Within r²SCAN, BaBi2Ga2O7 (space group C2, monoclinic) (remark: signs depend on the cell's orientation) is found to have a r22 (electronic contribution) of 1.22 pm/V, a r41 (electronic contribution) of 0.28 pm/V, a r43 (electronic contribution) of 0.39 pm/V, a r52 (electronic contribution) of 0.28 pm/V, a r32 (electronic contribution) of 0.46 pm/V and a r12 (electronic contribution) of -1.16 pm/V.
Cu2WTe4 (space group I-42m, tetragonal) was studied in r2SCAN and r2SCAN+rVV10 (remark: signs depend on the cell's orientation), where its r41 (electronic contribution) equals -5.07 pm/V and its r63 (electronic contribution) equals -4.33 pm/V.
Dy3CuGeS7 (space group P63, hexagonal) was studied in r²SCAN (remark: signs depend on the cell's orientation), where its r33 (electronic contribution) equals 0.25 pm/V, its r13 (electronic contribution) equals 0.29 pm/V, its r51 (electronic contribution) equals 0.30 pm/V and its r41 (electronic contribution) equals 0.00 pm/V.
Nb2Co2AlSb (space group I-42d, tetragonal) was studied in r²SCAN (remark: signs depend on the cell's orientation), where its r63 (electronic contribution) equals 1.05 pm/V and its r41 (electronic contribution) equals 1.04 pm/V.
SrLaGaO4 (space group I4mm, tetragonal) was studied in r²SCAN (remark: signs depend on the cell's orientation), where its r33 (electronic contribution) equals -0.40 pm/V, its r51 (electronic contribution) equals 0.42 pm/V and its r13 (electronic contribution) equals 0.44 pm/V.
Within r²SCAN, MgZrRhAl (space group F-43m, cubic) (remark: signs depend on the cell's orientation) is found to have a r41 (electronic contribution) of 0.90 pm/V.
Within r2SCAN and r2SCAN+rVV10, BaSb (space group P-6m2, hexagonal) (remark: signs depend on the cell's orientation) is found to have a r22 (electronic contribution) of 0.90 pm/V.
Within r²SCAN, hexagonal Ga2S3 (space group P61, hexagonal) (remark: signs depend on the cell's orientation) is found to have a r33 (electronic contribution) of 2.51 pm/V, a r13 (electronic contribution) of -0.92 pm/V, a r51 (electronic contribution) of -0.90 pm/V and a r41 (electronic contribution) of 0.00 pm/V.
Cd3BeSe4 (space group P-43m, cubic) was studied in r2SCAN and r2SCAN+rVV10 (remark: signs depend on the cell's orientation), where its r41 (electronic contribution) equals -1.90 pm/V.
AgAlP2Se6 (space group C2, monoclinic) was studied in r2SCAN and r2SCAN+rVV10 (remark: signs depend on the cell's orientation), where its r12 (electronic contribution) equals 3.73 pm/V, its r61 (electronic contribution) equals 3.72 pm/V, its r22 (electronic contribution) equals -3.53 pm/V, its r32 (electronic contribution) equals 0.52 pm/V, its r43 (electronic contribution) equals 0.28 pm/V and its r41 (electronic contribution) equals 0.06 pm/V.
Within r2SCAN and r2SCAN+rVV10, PbO (space group Pmn21, orthorhombic) (remark: signs depend on the cell's orientation) is found to have a r33 (electronic contribution) of -1.03 pm/V, a r13 (electronic contribution) of 0.50 pm/V, a r51 (electronic contribution) of 0.52 pm/V, a r23 (electronic contribution) of -0.49 pm/V and a r42 (electronic contribution) of -0.42 pm/V.
Within r²SCAN, ferroelectric BaAl2O4 (remark: signs depend on the cell's orientation) is found to have a r41 (electronic contribution) of 0.00 pm/V, a r51 (electronic contribution) of 0.00 pm/V, a r13 (electronic contribution) of 0.00 pm/V and a r33 (electronic contribution) of 0.01 pm/V.
Within r²SCAN, Ga7S10 (space group R32, rhombohedral) (remark: signs depend on the cell's orientation) is found to have a r11 (electronic contribution) of 0.53 pm/V and a r41 (electronic contribution) of 0.00 pm/V.
Within r²SCAN, Ag2InBSe4 (space group I-4, tetragonal) (remark: signs depend on the cell's orientation) is found to have a r51 (electronic contribution) of 3.56 pm/V, a r41 (electronic contribution) of 2.07 pm/V, a r13 (electronic contribution) of 3.51 pm/V and a r63 (electronic contribution) of 2.04 pm/V.
Mg2CdZnO4 (space group I-42m) was studied in r²SCAN (remark: signs depend on the cell's orientation), where its r41 (electronic contribution) equals -1.63 pm/V and its r63 (electronic contribution) equals -1.58 pm/V.
Sr2ZnSnS5 (space group Cmc21, orthorhombic) was studied in r²SCAN (remark: signs depend on the cell's orientation), where its r13 (electronic contribution) equals 1.04 pm/V, its r23 (electronic contribution) equals -0.95 pm/V, its r51 (electronic contribution) equals 1.13 pm/V, its r42 (electronic contribution) equals -0.95 pm/V and its r33 (electronic contribution) equals 1.65 pm/V.